Calculated properties

## tetragonal Ta3Ru5B2 (P4/mbm), interstitial boron (B_i)
r²SCAN results
binding energy of one added B atom: -1.90 eV
volume that one added B atom takes up: 9.4 Å³
change of the cell's net moment with one B atom added: 0.00 μB